First-principles data

Li3AgCl4 [No. 121] by r2SCAN -> cell volume V 349.3 Å³, number of atoms in the cell 16, volume per atom 21.83 Å³
ScGa2 [No. 191] by MS0 -> cell volume V 52.63 Å³, number of formula units Z 1
K3IrCl6 [No. 14] by r²SCAN+rVV10 -> cell volume V 1028 Å³, number of formula units Z 4, volume per atom 25.71 Å³
Mo2N [Pnnm] by r²SCAN+SOC -> cell volume V 72.81 Å³, number of atoms in the cell 6
tetragonal perovskite SrZrO3 by PBE -> cell volume V 283.5 Å³, number of atoms in the cell 20
NiPt(BO3)2 [No. 148] by PBE -> cell volume V (hexagonal axes, 30 atoms) 279.0 Å³, volume per atom 9.300 Å³
Cs2PbHgF6 [No. 225] by r2SCAN -> cell volume V 941.6 Å³, number of atoms in the cell 40
BaS [F-43m] by PBEsol -> cell volume V 335.9 Å³, number of atoms in the cell 8
BeF2 [P6222] by r2SCAN -> cell volume V 109.3 Å³, number of atoms in the cell 9
Fr2TiH6 [No. 164] by PET-MAD-S 1.6+D3(BJ) (machine-learned potential) -> cell volume V (Z = 1) 171.2 Å³
Pt2Te2SeS [No. 6] by PBE -> cell volume V 136.5 Å³, number of atoms in the cell 6
Cu5Zn4In [No. 123] by MACE-MPA-0 (machine-learned potential) -> cell volume V (10 atoms) 138.3 Å³